First-principles data

triclinic Cd6TeSe5 (P1) by BEEF-vdW (remark: doubtful: it includes the strain energy of another functional's geometry) => formation energy referenced to the P3121 phases of CdTe and CdSe 7.827 meV/atom
HoNiSi2 (Cmcm) by r2SCAN => real part of the dielectric constant at a wavelength of 633 nm 5.2, imaginary part of the relative permittivity at 633 nm 17
BaAg2S2 (P-3m1), F on S's site, in the growth that favours it most by r²SCAN with HSE06 band edges (remark: further charges may be stable) => energy of defect formation with the Fermi level at the gap centre 1.10 eV
cubic Ba2LuSbO6 (Fm-3m), negative charge carriers (e⁻) by HSE06 + spin-orbit coupling => maximum power factor per unit relaxation time (PF/τ) at 300 K 2.5 ×10¹⁰ W/(m K² s), maximum power factor per unit relaxation time (PF/τ) at 600 K 6.7 ×10¹⁰ W/(m K² s), maximum power factor per unit relaxation time (PF/τ) at 900 K 13 ×10¹⁰ W/(m K² s)